- AgHg2InTe4 (I-42m): r2SCAN+rVV10 unit cell volume 1090 Å³, number of formula units Z 4
- CsKVCl6 (Cm): r2SCAN+U+rVV10 unit cell volume 480.6 Å³, number of atoms in the cell 18
- Tl2InPaS5 (Cmc21): r2SCAN+rVV10 unit cell volume 960.8 Å³, number of atoms in the cell 36
- RbCuCl2 (P4/nmm): PET-OMat-S (machine-learned potential) unit cell volume (8 atoms) 210.4 Å³